{"compound": "Mo2BSn", "space_group": "P6_3/mmc", "method": "r2SCAN+SOC", "unit-cell volume (Z = 2) [Å³]": 120.0}
{"compound": "magnesium bismuth titanium oxide MgBi2TiO6", "space_group": "R3", "method": "MACE-MPA-0 (machine-learned potential)", "volume of the conventional unit cell (hexagonal axes, Z = 3) [Å³]": 391.9}
{"compound": "LiIr(SO4)2", "space_group": "C2/m", "method": "r²SCAN", "unit cell volume (24 atoms) [Å³]": 267.4}
{"compound": "lanthanum titanium tantalum nitride LaTi3TaN5", "space_group": "Pmmn", "method": "r²SCAN", "unit cell volume (Z = 2) [Å³]": 226.2}
{"compound": "calcium niobium nitride CaNb2N2", "space_group": "P-3m1", "method": "r²SCAN", "cell volume V (5 atoms) [Å³]": 68.85, "volume per atom [Å³]": 13.77}
{"compound": "MoMnIr6 intermetallic", "space_group": "P-6m2", "method": "MACE-MPA-0 (machine-learned potential)", "remark": "not the ground state", "volume of the unit cell (Z = 1) [Å³]": 114.2}
{"compound": "TmPdGa intermetallic", "space_group": "Pnma", "method": "r²SCAN", "volume of the unit cell (12 atoms) [Å³]": 226.0}
{"compound": "strontium germanide Sr2Ge", "space_group": "P6_3/mmc", "method": "SevenNet-0 (machine-learned potential)", "cell volume V [Å³]": 196.4, "number of formula units Z": 2}
{"compound": "PtNiCo2 intermetallic", "space_group": "P4mm", "method": "PBE", "unit cell volume (Z = 1) [Å³]": 49.13, "volume per atom [Å³]": 12.28}
{"compound": "gallium fluoride GaF3", "space_group": "R-3c", "method": "SevenNet-l3i5 (machine-learned potential)", "cell volume V (hexagonal axes, Z = 6) [Å³]": 299.0}
{"compound": "InGaSSe", "space_group": "P3m1", "method": "rev-vdW-DF2", "volume of the conventional unit cell [Å³]": 102.5, "number of formula units Z": 1}
{"compound": "LaZn2Ga2", "space_group": "I4/mmm", "method": "PBEsol", "cell volume V (Z = 2) [Å³]": 189.3, "volume per atom [Å³]": 18.93}